Simulation summary

According to LDA, trigonal ordered Sn0.25Si0.25Ge0.5 in #156 has a unit-cell parameter a of 4.079 Å, a unit cell dimension c of 6.734 Å, a volumetric mass density of 4.999 g/cm3, a mean nearest-neighbor separation of 2.454 Å and a smallest separation between two non-hydrogen atoms of 2.402 Å.

At the GGA-PBE level, MgCu2-type BaPd2 shows a volume of 22.0 Å³/atom.

At the r²SCAN level, chalcopyrite MgSiN2 in I-42d shows a computed bandgap of 4.05 eV. In the lab, MgSiN2 (Pna21) shows a band gap of 5.6 eV (X-ray emission and absorption).

At the r²SCAN+rVV10 level, rhombohedral Mg7Bi5 in #166 shows a bulk elastic modulus of 41 GPa.

At the r²SCAN level, ullmannite-type IrSbS (temperature: 300) shows a lattice thermal conductivity along the most conductive direction at 300 K (BTE, r2SCAN) of 22.65 W/mK, a minimum over directions of the lattice thermal conductivity κ_l at 300 K from r2SCAN Boltzmann transport of 22.65 W/mK, an anisotropy factor κ_lat(max)/κ_lat(min) at T = 300 K from the BTE with the r2SCAN meta-GGA of 1.00, a r2SCAN-BTE orientationally averaged lattice thermal conductivity at 300 K in the isotopically pure limit of 22.98 W/mK, an average frequency-normalised phonon linewidth at 300 K (Boltzmann transport, r2SCAN) of 0.2 % and a r2SCAN BTE coherent share of κ_lat at 300 K of 0.0 %.

According to r²SCAN, harmonic, rhombohedral Rb2KTbF6 in #146 has a lowest Γ-point optical phonon frequency (r2SCAN, negative if imaginary) of 10 cm-1, a frequency of the top phonon branch at Γ at the r2SCAN level, ignoring LO-TO splitting of 479 cm-1, a lowest r2SCAN phonon frequency at zone-boundary points q = G/2 (negative if imaginary) of -11 cm-1, a r2SCAN most negative phonon frequency (0 if no imaginary modes) of -19 cm-1 and a r²SCAN maximum phonon frequency ω_max of 480 cm-1.

At the r²SCAN level, NaZnGe in P4/nmm shows a single-crystal elastic constant C44 of 24.11 GPa, a ħω_p (directional average) of 5.000 eV, an ab-plane unscreened plasma frequency of 5.853 eV, a Drude plasma energy ħω_p along the c axis of 2.549 eV, a ρ_0λ averaged over transport directions of 16.86 10⁻¹⁶ Ω m² and an in-plane ρλ product of 12.70 10⁻¹⁶ Ω m².

According to r²SCAN, orthorhombic Au2Al in #62 has a volumetric mass density of 14.14 g/cm3, a crystal binding energy relative to isolated atoms of 3.80 eV/atom and a D(E_F) of 0.20 per eV per atom.